Calculated properties

[r2SCAN+rVV10 with HSE06 band edges] Pnma PdSi(011) on I41/a BaMoO4(101) (remark: this method failed a lab check: a barrier's change between two metals on one substrate): E_c − E_F at the interface = 0.60 eV, E_F − E_v at the interface = 4.93 eV
[r²SCAN] Ir (R-3m): ε″ (interband, 0.5 eV) = 48, ε″ (interband, 0.75 eV) = 52, ε″ (interband, 1 eV) = 47, ε″ (interband, 1.25 eV) = 44, ε″ (interband, 1.5 eV) = 47, ε″ (interband, 2 eV) = 36
[PBEsol] Hf5ScN5 (P-1), neutral V_{Hf} center (site 3 of 3), pure-element reservoirs, 33-atom supercell: energy of formation = 3.59 eV
[PBEsol] PdCoV2 (P4/mmm): wavenumber of the lowest-lying optical phonon at the Brillouin zone centre (negative if imaginary) = 116.7 cm-1
[r²SCAN] IrVTi2 (Fm-3m): formation energy per atom = -0.67 eV per atom
[r2SCAN+rVV10 with HSE06 band edges] tetragonal BiOCl (P4/nmm), interstitial H, in the growth that favours it most: formation energy at the VBM for charge state +1 = -1.00 eV, formation energy at the VBM for charge state -1 = 5.58 eV
[PBEsol] LiBa4CuC2O10 (I-42m), +1.5% uniaxial strain along [100]: wavenumber of the lowest-lying optical phonon at the Brillouin zone centre (negative if imaginary) = 56.14 cm-1
[PBEsol] LaAsO3 (R3m): static dielectric constant ε_0 = 8.4
[r2SCAN+rVV10 with HSE06 band edges] orthorhombic Sn2S3(001) with a cubic BeS(110) overlayer: valence band offset E_v(film) − E_v(substrate) = -1.28 eV, conduction band offset E_c(film) − E_c(substrate) = 1.58 eV
[r²SCAN] Sn2AgLa (Cmcm): nearest-neighbour bond length d(Ag–Sn) = 2.75 Å, d_NN(Sn–Sn) = 2.78 Å, nearest-neighbour bond length d(La–Sn) = 3.55 Å
[r2SCAN+rVV10] Na2Po5 (C2/m): unscreened free-electron (Drude) plasma energy = 3.80 eV, unscreened plasma energy (minimum over polarisation directions) = 1.73 eV, lowest plasmon frequency = 13.06 eV, α_s (opaque sample) = 46 %, hyperbolic window width = 1.40 eV
[r2SCAN+U] CoMgF6 (P-31c) (remark: without LO-TO splitting): highest phonon wavenumber at q = 0 (without LO–TO splitting) = 701 cm-1
[r²SCAN] ZnPt3Ti2 (C2/m) (remark: metallic, and in good metals electrons carry most of the heat): B/G = 2.38, longitudinal speed of sound = 4.87 km s⁻¹, transverse sound velocity = 2.53 km s⁻¹, average speed of sound = 2.83 km s⁻¹, Debye temperature θ_D = 342 K, κ_min = 0.91 W/mK
[HSE06] Ni2BaP2 (I4/mmm), Ni 2p3/2 XPS peak: core-electron binding energy (CEBE) measured from the Fermi level = 850.69 eV
[r²SCAN] Cu3Al (I4/mmm): ε″ (interband, 0.5 eV) = 29, ε″ (interband, 0.75 eV) = 9.6, ε″ (interband, 1 eV) = 13, ε″ (interband, 1.25 eV) = 7.3, ε″ (interband, 1.5 eV) = 4.3, ε″ (interband, 2 eV) = 1.8
[r²SCAN] moncheite (PtTe2), Ge_{Te} center, substitution level 1/18: average DOS within approximately ±0.4 eV of the Fermi level = 0.325 states/eV per atom